Simulation summary

Tl2Ce2NpS6 [#12]
functional: hybrid DFT (HSE06)
calculated band gap Eg: 2.00 eV

silver tricyanomethanide [#46]
functional: PBEsol+D3(BJ)
calculated smallest direct gap: 3.361 eV

La4CBiTe [#63]
functional: r²SCAN+rVV10
normalized first moment of the occupied Bi 6s projected density of states about EF: -10.94 eV
number of electrons in occupied 6p states per Bi atom: 3.7
normalized first moment of the occupied Bi 6p projected density of states about EF: -2.53 eV
number of electrons in occupied 5s states per Te atom: 1.6
normalized first moment of the occupied Te 5s projected density of states about EF: -12.23 eV
number of electrons in occupied 5p states per Te atom: 4.4

diopside (calcium magnesium metasilicate), v_{Ca} center
functional: r²SCAN with HSE06 band edges
number of unpaired electrons (q = -1): 1
number of unpaired electrons (q = -2): 0.00